Computed values

According to r2SCAN+U, trigonal Ba2Zn2Ga2Cr7Sn2O22 [P-3m1] has a hull distance of 0.0 meV atom⁻¹, a DOS(EF) of 0.23 per eV per atom, a bare linear specific-heat coefficient γb of 20.4 mJ/(mol K²), a crystallographic density Dx of 5.84 g/cm³ and a formation energy per atom including spin-orbit coupling of -2.362 eV per atom. According to r2SCAN, orthorhombic HfTiRh2 [Cmcm] has a hull distance of 67 meV atom⁻¹, a cohesive energy of 6.31 eV per atom, a DOS(EF) of 0.76 per eV per atom, a bare linear specific-heat coefficient γb of 7.16 mJ/(mol K²), a crystallographic density Dx of 11.16 g/cm³ and a formation energy per atom including spin-orbit coupling of -0.828 eV per atom. At the r2SCAN level, rhombohedral YMg2Pt9 [R-3m] shows a hull distance of 102 meV atom⁻¹, a cohesive energy of 5.56 eV per atom, a DOS(EF) of 0.68 per eV per atom, a bare linear specific-heat coefficient γb of 19.2 mJ/(mol K²), a crystallographic density Dx of 14.92 g/cm³ and a formation energy per atom including spin-orbit coupling of -0.649 eV per atom. According to r2SCAN, VCrMnRu [F-43m] has a hull distance of 10 meV atom⁻¹, a cohesive energy of 4.63 eV per atom, a DOS(EF) of 0.20 per eV per atom, a bare linear specific-heat coefficient γb of 1.88 mJ/(mol K²) and a crystallographic density Dx of 7.98 g/cm³. According to r2SCAN, tetragonal CaMg2In5 [I4/mmm] has a hull distance of 26 meV atom⁻¹, a cohesive energy of 2.46 eV per atom, a DOS(EF) of 0.38 per eV per atom, a bare linear specific-heat coefficient γb of 7.12 mJ/(mol K²) and a crystallographic density Dx of 5.65 g/cm³. According to r2SCAN, tetragonal Ta5Mo4 [I4/mmm] has a hull distance of 21 meV atom⁻¹, a cohesive energy of 7.09 eV per atom, a DOS(EF) of 0.64 per eV per atom, a bare linear specific-heat coefficient γb of 13.50 mJ/(mol K²), a crystallographic density Dx of 14.13 g/cm³ and a formation energy per atom including spin-orbit coupling of -0.171 eV per atom. At the r2SCAN level, orthorhombic Sc3PtGaAl2Ge2 [Amm2] shows a hull distance of 5 meV atom⁻¹, a cohesive energy of 4.87 eV per atom, a DOS(EF) of 0.46 per eV per atom, a bare linear specific-heat coefficient γb of 9.72 mJ/(mol K²), a crystallographic density Dx of 6.33 g/cm³ and a formation energy per atom including spin-orbit coupling of -0.915 eV per atom. According to r2SCAN, tetragonal Zr2Co2Au [P4/mbm] has a hull distance of 26 meV atom⁻¹, a cohesive energy of 5.23 eV per atom, a DOS(EF) of 0.62 per eV per atom, a bare linear specific-heat coefficient γb of 7.30 mJ/(mol K²), a crystallographic density Dx of 10.05 g/cm³ and a formation energy per atom including spin-orbit coupling of -0.392 eV per atom. At the r2SCAN level, rhombohedral YCu9Ag2 [R-3m] shows a hull distance of 30 meV atom⁻¹, a cohesive energy of 3.82 eV per atom, a DOS(EF) of 0.40 per eV per atom, a bare linear specific-heat coefficient γb of 11.2 mJ/(mol K²) and a crystallographic density Dx of 8.70 g/cm³. At the r2SCAN level, tetragonal ScHf2Fe3 [P4/mmm] shows a hull distance of 156 meV atom⁻¹, a cohesive energy of 5.16 eV per atom, a DOS(EF) of 0.34 per eV per atom, a bare linear specific-heat coefficient γb of 4.86 mJ/(mol K²), a crystallographic density Dx of 10.45 g/cm³ and a formation energy per atom including spin-orbit coupling of -0.047 eV per atom. At the r2SCAN level, tetragonal Ta4CrMn [P4/mmm] shows a hull distance of 41 meV atom⁻¹, a cohesive energy of 6.43 eV per atom, a DOS(EF) of 0.63 per eV per atom, a bare linear specific-heat coefficient γb of 8.94 mJ/(mol K²), a crystallographic density Dx of 14.69 g/cm³ and a formation energy per atom including spin-orbit coupling of -0.019 eV per atom. At the r2SCAN level, rhombohedral Mg4PtCu2 [R-3m] shows a hull distance of 106 meV atom⁻¹, a cohesive energy of 3.20 eV per atom, a DOS(EF) of 0.36 per eV per atom, a bare linear specific-heat coefficient γb of 5.95 mJ/(mol K²), a crystallographic density Dx of 5.83 g/cm³ and a formation energy per atom including spin-orbit coupling of -0.293 eV per atom. According to r2SCAN+rVV10, TlSe-type InGaSe2 has a hull distance of 86 meV atom⁻¹, a cohesive energy of 3.35 eV per atom, a DOS(EF) of 0.03 per eV per atom, a bare linear specific-heat coefficient γb of 0.28 mJ/(mol K²) and a crystallographic density Dx of 5.62 g/cm³. At the r2SCAN level, tetragonal Sc3PtAu2 [P4/mmm] shows a hull distance of 7 meV atom⁻¹, a cohesive energy of 5.11 eV per atom, a DOS(EF) of 0.57 per eV per atom, a bare linear specific-heat coefficient γb of 8.10 mJ/(mol K²), a crystallographic density Dx of 10.65 g/cm³ and a formation energy per atom including spin-orbit coupling of -1.023 eV per atom. According to r2SCAN, rhombohedral HfZr2N [R-3m] has a hull distance of 83 meV atom⁻¹, a cohesive energy of 6.59 eV per atom, a DOS(EF) of 0.91 per eV per atom, a bare linear specific-heat coefficient γb of 8.60 mJ/(mol K²), a crystallographic density Dx of 8.72 g/cm³ and a formation energy per atom including spin-orbit coupling of -0.965 eV per atom. According to r2SCAN, tetragonal BaSr2Al [P4/mmm] has a hull distance of 77 meV atom⁻¹, a cohesive energy of 2.37 eV per atom, a DOS(EF) of 0.63 per eV per atom, a bare linear specific-heat coefficient γb of 5.92 mJ/(mol K²) and a crystallographic density Dx of 3.13 g/cm³.